Simulation summary

According to r2SCAN, TiV2Ru5B2 (space group P4/mbm) has a Ti-site V_zz of -1.21 ×10²¹ V/m², a quadrupole asymmetry parameter for titanium of 0.03, a Ti quadrupolar coupling magnitude of 7.23 MHz, a position of the highest-frequency peak in the titanium NQR spectrum of 1.55 MHz, a V-site V_zz of 1.88 ×10²¹ V/m² and a quadrupole asymmetry parameter for vanadium of 0.44.
According to r2SCAN, hexagonal lithium lanthanum germanide LiLaGe (space group P-62m) has a Li-site V_zz of 0.06 ×10²¹ V/m², a La-site V_zz of 12.9 ×10²¹ V/m² and a quadrupole asymmetry parameter for lanthanum of 0.19.
According to r²SCAN+U, monoclinic Ca3Cu2Ni(PO4)4 (space group P21) has a Ni-site V_zz of 5.95 ×10²¹ V/m², a quadrupole asymmetry parameter for nickel of 0.80, a Ni quadrupolar coupling magnitude of 23.3 MHz and a position of the highest-frequency peak in the nickel NQR spectrum of 12.8 MHz.
At the r2SCAN level, tetragonal ordered Ga0.2Al0.8 (space group I4/mmm) shows a Ga-site V_zz of -2.19 ×10²¹ V/m², a quadrupole asymmetry parameter for gallium of 0.00, a Ga quadrupolar coupling magnitude of 9.05 MHz and a position of the highest-frequency peak in the gallium NQR spectrum of 4.53 MHz.
According to r²SCAN+U, tetragonal copper iron chromium oxide CuFeCrO4 (space group P4122) has a Cu-site V_zz of -21.5 ×10²¹ V/m², a quadrupole asymmetry parameter for copper of 0.29, a Cu quadrupolar coupling magnitude of 114 MHz, a position of the highest-frequency peak in the copper NQR spectrum of 57.9 MHz, a Fe-site V_zz of 2.81 ×10²¹ V/m² and a quadrupole asymmetry parameter for iron of 0.35.
According to r²SCAN+rVV10, Sr2PtSbN (space group P4/mmm) has a Sr-site V_zz of 3.44 ×10²¹ V/m², a quadrupole asymmetry parameter for strontium of 0.44, a Sr quadrupolar coupling magnitude of 25.4 MHz, a position of the highest-frequency peak in the strontium NQR spectrum of 4.17 MHz, a Sb-site V_zz of 33.0 ×10²¹ V/m² and a quadrupole asymmetry parameter for antimony of 0.00.
At the r²SCAN+rVV10 level, monoclinic C13H24OS2 (space group P21) shows an O-site V_zz of 15.6 ×10²¹ V/m², a quadrupole asymmetry parameter for oxygen of 0.31, an O quadrupolar coupling magnitude of 9.68 MHz and a position of the highest-frequency peak in the oxygen NQR spectrum of 2.85 MHz.
At the r2SCAN level, orthorhombic Ba2SnS3F2 (space group Pnma) shows a Ba-site V_zz of 3.16 ×10²¹ V/m², a quadrupole asymmetry parameter for barium of 0.11, a Ba quadrupolar coupling magnitude of 18.0 MHz, a position of the highest-frequency peak in the barium NQR spectrum of 9.03 MHz, a Sn-site V_zz of -17.2 ×10²¹ V/m² and a quadrupole asymmetry parameter for tin of 0.14.